Computed values

## PtV<sub>2</sub>Si<sub>2</sub> in #127
DFT-r2SCAN results
density of states at the Fermi energy: 0.15 per eV per atom

## C<sub>10</sub>H<sub>20</sub>MoN<sub>2</sub>O<sub>2</sub> in #2
r2SCAN+rVV10 shifted to the HSE06 gap results
lowest photon energy with direct absorption coefficient α<sub>dir</sub> ≥ 1 μm⁻¹: 3.08 eV
calculated energy difference ΔE (absorption onset minus band gap): 0.01 eV
lowest photon energy with direct absorption coefficient α<sub>dir</sub> ≥ 10 μm⁻¹: 3.08 eV
α<sub>dir</sub>(589 nm): 0.00 per μm
ideal solar conversion efficiency of a 0.5 micron thick PV cell without phonon-assisted absorption: 1.8 %

## MoCsO<sub>2</sub>F<sub>3</sub> in #74
DFT-r2SCAN results
calculated smallest direct gap: 3.95 eV

## BeP2 in P21/c
DFT-r2SCAN results
average frequency weighted by the Be partial VDOS: 530 cm⁻¹
average frequency weighted by the P partial VDOS: 331 cm⁻¹

## Lu2Ru0.25Sn1.75O7 in Fd-3m, random alloy
DFT-r2SCAN results
mean absolute spin magnetic moment within Ru atomic spheres: 1.24 μ_B

## AgCdZn<sub>4</sub>NiFe in #25, 2:2 superlattice
DFT-PBEsol results
DOS within ~0.4 eV of E<sub>F</sub>: 0.530 states/eV per atom
spin polarisation in the vicinity of the Fermi level: -26.90 %
largest on-site spin moment: 2.359 μ_B

## SiO<sub>2</sub> in #12
DFT-r2SCAN results
electron effective mass for density of states calculations: 0.68 m_0
effective density of states in the conduction band at room temperature: 1.4e+19 per cm³
energy separation to the next conduction band: 1.52 eV
hole DOS effective mass: 23 m_0
effective density of states in the valence band at room temperature: 2.8e+21 per cm³
energy separation between the two highest valence bands: 0.06 eV

## KCuTeSe3 in P21/m
r2SCAN+rVV10 results
Im ε<sub>inter</sub> at ħω = 0.5 eV: 0.96
Im ε<sub>inter</sub> at ħω = 0.75 eV: 1.6
Im ε<sub>inter</sub> at ħω = 1 eV: 4.2
Im ε<sub>inter</sub> at ħω = 1.25 eV: 3.6
Im ε<sub>inter</sub> at ħω = 1.5 eV: 8.3
Im ε<sub>inter</sub> at ħω = 2 eV: 11